Computed values

At the r2SCAN+D3(BJ) level, AlInO<sub>2</sub>Cl<sub>2</sub> (Pmm2, No. 25) shows a unit cell volume (6 atoms) of 102.3 Å³.

According to PBE+D3(BJ), TeSe<sub>5</sub> (C2, No. 5) has a unit-cell volume of 610.8 Å³ and a number of atoms in the cell of 24.

At the PET-OMAD-S (machine-learned potential) level, lead cadmium tin selenide (PbCdSn<sub>2</sub>Se<sub>4</sub>) (P2/m, No. 10) shows a unit-cell volume (8 atoms) of 206.8 Å³ and a volume per atom of 25.86 Å³.

At the r2SCAN+rVV10 level, Y4As3Te (P63/mmc) shows a unit cell volume (16 atoms) of 409.0 Å³.

According to DFT-PBEsol, Ga3In2S2 (R-3m) has a cell volume (hexagonal axes, 21 atoms) of 420.4 Å³ and a volume per atom of 20.02 Å³.

At the r2SCAN+U+rVV10 level, BiTi2O5 (P4/mmm) shows a cell volume of 114.6 Å³ and a number of formula units Z of 1.

According to DFT-PBE, CeB<sub>4</sub>C<sub>2</sub> (I4/mmm, No. 139) has a conventional cell volume (14 atoms) of 118.4 Å³ and a volume per atom of 8.460 Å³.

According to DFT-r2SCAN, La<sub>6</sub>InSn intermetallic (P4/mmm, No. 123) has a volume of the unit cell (8 atoms) of 260.1 Å³.

At the DFT-r2SCAN level, Fe<sub>4</sub>Pd<sub>5</sub> intermetallic (I4/mmm, No. 139) shows a unit cell volume (Z = 2) of 250.2 Å³.

According to DFT-r2SCAN, Rb<sub>4</sub>Pd<sub>2</sub>SeS<sub>3</sub> (Cm, No. 8) has a volume of the conventional unit cell of 545.5 Å³ and a number of atoms in the cell of 20.

At the DFT-r2SCAN level, calcium molybdenum boride (CaMoB<sub>3</sub>) (P2<sub>1</sub>/m, No. 11) shows a conventional cell volume of 115.1 Å³ and a number of atoms in the cell of 10.

According to DFT-r2SCAN, Ba<sub>5</sub>SrPb<sub>2</sub>Ti<sub>3</sub>SnO<sub>18</sub> (Cm, No. 8) has a cell volume V of 836.4 Å³ and a number of atoms in the cell of 60.

At the PET-OMAD-S (machine-learned potential) level, HfZr<sub>3</sub>Se<sub>2</sub>S<sub>6</sub> (C2, No. 5) shows a volume of the conventional unit cell of 556.5 Å³ and a number of atoms in the cell of 24.

According to DFT-PBEsol, HfCrAs4 (Cm) has a cell volume of 204.9 Å³ and a number of formula units Z of 2.

According to DFT-r2SCAN, Cs<sub>3</sub>BeI<sub>4</sub>Br (I4/mcm, No. 140) has a volume of the unit cell (36 atoms) of 1612 Å³.

According to LAK, HfSi<sub>5</sub>C<sub>4</sub>Ge<sub>2</sub> (P3m1, No. 156) has a cell volume V (12 atoms) of 173.9 Å³.

At the DFT-r2SCAN level, Cr<sub>3</sub>SiTe<sub>3</sub> (P6<sub>3</sub>/m, No. 176) shows a unit cell volume (Z = 2) of 340.9 Å³.

At the r2SCAN+rVV10 level, C<sub>13</sub>H<sub>11</sub>N<sub>3</sub>O<sub>2</sub>Os (P-1, No. 2) shows a volume of the conventional unit cell of 591.0 Å³ and a number of formula units Z of 2.

According to DFT (LDA), orthorhombic tridymite (SiO2) (C2221) has a cell volume V of 353.8 Å³ and a number of atoms in the cell of 24.

At the OFR2 level, epsilon-iron monosilicide shows a unit cell volume (8 atoms) of 85.44 Å³ and a volume per atom of 10.68 Å³.

At the DFT-r2SCAN level, B2 NdZn shows a volume of the unit cell of 49.40 Å³ and a number of formula units Z of 1.

According to DFT-HSE06, lanthanum scandium germanide (La<sub>2</sub>ScGe<sub>2</sub>) (Immm, No. 71) has a unit cell volume of 264.1 Å³ and a number of formula units Z of 2.

At the DFT-PBEsol level, Ba2SrZr2Nb2O12 (R-3m) shows a volume of the conventional unit cell (hexagonal axes, Z = 3) of 811.7 Å³.

At the DFT-r2SCAN level, GdPdAuIn (R-3m) shows a volume of the conventional unit cell (hexagonal axes, Z = 6) of 495.6 Å³.